Simulation summary

crystal; space group; case; theory; remark; result
MgZrN2; R-3m, no. 166; -; HSE; -; calculated minimum direct energy gap 3.18 eV
SrCdOS; P63mc; -; r²SCAN; -; "first-neighbor distance r(Cd–O) 2.12 Å; first-neighbor distance r(Sr–O) 2.45 Å; first-neighbor distance r(Cd–S) 2.57 Å"
O1-nickel dioxide; -; Cl(O), Δμ from equilibrium with the host's decomposition products; r2SCAN+rVV10 with HSE06 band edges; -; midgap formation energy 2.07 eV
beta-Ga2O3; C2/m; C on O's site next to In on Ga's site; r²SCAN; C_O–In_Ga(+4) may not be converged; pair binding energy ((C(O)–In(Ga))^{+4} from C(O)^{+4} + In(Ga)^{0}, energy cost of separating the pair) -0.35 eV